First-principles data

Calculations on BaSrRhPb (space group #160) (in the unit cell of BaSrRhGe) with PBEsol+DMFT yield an electronic specific heat coefficient C_el/T of 8.872 mJ/(mol K²).
With PBEsol+DMFT, we obtain for InRhTe2 (space group #166) an electronic specific heat coefficient C_el/T of 5.188 mJ/(mol K²).
Calculations on ScFe5 (space group P6/mmm) (+4.5% shear strain between [1-100] and [11-20]) with PBEsol+DMFT yield an electronic specific heat coefficient C_el/T of 174.06 mJ/(mol K²).
Calculations on the (100) facet of Ta4CoSi (space group #97) (12.2 Å thick) with PBEsol+DMFT yield an electronic specific heat coefficient C_el/T of 13.002 mJ/(mol K²).
Calculations on bcc Mo ((111) biaxial strain, ε = -0.75%) with PBEsol+DMFT yield an electronic specific heat coefficient C_el/T of 1.516 mJ/(mol K²). Experimentally, unstrained Mo (Im-3m) has a Sommerfeld coefficient of 1.75 mJ/(mol K²) (enriched isotope Mo-100, ac calorimetry).
With PBEsol+DMFT, we obtain for VSeTe (space group P-3m1) (on the lattice of MoSeTe) an electronic specific heat coefficient C_el/T of 18.369 mJ/(mol K²).
With PBEsol+DMFT, we obtain for SrCo2P4 (space group #139) an electronic specific heat coefficient C_el/T of 12.418 mJ/(mol K²).
With PBEsol+DMFT, we obtain for VSn2S4Se2 (space group #12) (in the unit cell of TaSn2S4Se2) an electronic specific heat coefficient C_el/T of 39.798 mJ/(mol K²).
Calculations on A15 V3Au (space group Pm-3n) (+1% uniaxial strain along [110]) with PBEsol+DMFT yield an electronic specific heat coefficient C_el/T of 38.448 mJ/(mol K²).
With PBEsol+DMFT, we obtain for WRuCoNi (space group Pmmm) (+3% biaxial strain in the (001) plane) an electronic specific heat coefficient C_el/T of 17.212 mJ/(mol K²).
Calculations on a slab model of the (001) surface of ZrTiSn (≈8-Å-thick layer, indices in the ordered crystal's lattice basis) with PBEsol+DMFT yield an electronic specific heat coefficient C_el/T of 15.888 mJ/(mol K²).
With PBEsol+DMFT, we obtain for VFeIrNi (space group #47) ((001) biaxial strain, ε = -0.5%) an electronic specific heat coefficient C_el/T of 15.036 mJ/(mol K²).
With PBEsol+DMFT, we obtain for Mo2Ag3Co3 (space group #38) (uniaxial strain ε = -1.5% along [010]) an electronic specific heat coefficient C_el/T of 25.288 mJ/(mol K²).
Calculations on LiRh2In (space group #225) with PBEsol+DMFT yield an electronic specific heat coefficient C_el/T of 5.776 mJ/(mol K²).
With PBEsol+DMFT, we obtain for a slab model of the (100) surface of CaCo4As2 (≈14-Å-thick layer, indices in the ordered crystal's lattice basis) an electronic specific heat coefficient C_el/T of 44.289 mJ/(mol K²).
With PBEsol+DMFT, we obtain for Sc3RhCo2 (space group I4/mmm) (I4/mmm order with 56% unlike pairs) an electronic specific heat coefficient C_el/T of 8.910 mJ/(mol K²).
With PBEsol+DMFT, we obtain for Ni2Al2Se5 (space group #164) (remark: not the ground state) an electronic specific heat coefficient C_el/T of 13.761 mJ/(mol K²).
Calculations on VNi2Ag (space group #123) with PBEsol+DMFT yield an electronic specific heat coefficient C_el/T of 12.144 mJ/(mol K²).
Calculations on Cr2MoVN4 (space group #187) ((0001) biaxial strain, ε = -1.5%) with PBEsol+DMFT yield an electronic specific heat coefficient C_el/T of 13.624 mJ/(mol K²).
Calculations on ordered Mo0.5W0.5Pt2 (space group #12) with PBEsol+DMFT yield an electronic specific heat coefficient C_el/T of 4.593 mJ/(mol K²).
Calculations on the (11-20) facet of LaRuCo2 (space group #160) (4.1 Å thick) with PBEsol+DMFT yield an electronic specific heat coefficient C_el/T of 80.00 mJ/(mol K²).
Calculations on Zr2Sn2FeCo (space group #90) with PBEsol+DMFT yield an electronic specific heat coefficient C_el/T of 34.212 mJ/(mol K²).
With PBEsol+DMFT, we obtain for Ta2CrFe (space group Pm-3m) an electronic specific heat coefficient C_el/T of 9.800 mJ/(mol K²).
Calculations on Sc2RuAgC (space group P4/mmm) with PBEsol+DMFT yield an electronic specific heat coefficient C_el/T of 8.170 mJ/(mol K²).